crystal	space group	system	method	result	experiment
orthorhombic CuSrO2	-	at p = 7.5 GPa	hybrid DFT (HSE06)	lowest zone-centre optic mode frequency (negative when imaginary) 75.27 cm^-1	-
wurtzite beryllia	-	-1.5% [0001] uniaxial strain	DFT (r2SCAN)	lowest zone-centre optic mode frequency (negative when imaginary) 343.1 cm^-1; directionally averaged lattice thermal conductivity κL at 300 K 371.4 W/mK; 300 K lattice thermal conductivity (LTC) transverse to the c axis 367.5 W/mK; lattice thermal conductivity parallel to c (300 K) 379.2 W/mK; direction-averaged lattice contribution to the thermal conductivity at 300 K with every element isotopically pure 379.9 W/mK	unstrained BeO (P63mc): thermal conductivity = 240 W/(m K) (substrate ceramic), thermal conductivity = 209 W/(m K) (311 K); unstrained BeO (bromellite, P63mc): thermal conductivity = 370 W/(m K) (in the basal plane)
Ga3NPSb	P3m1	at 2 GPa	DFT (r2SCAN)	lowest zone-centre optic mode frequency (negative when imaginary) 47.83 cm^-1	-
Cu2CdSiSe4	Pmn21	+3% uniaxial strain along [010], other dimensions held	DFT (r2SCAN)	lowest zone-centre optic mode frequency (negative when imaginary) 42.87 cm^-1	-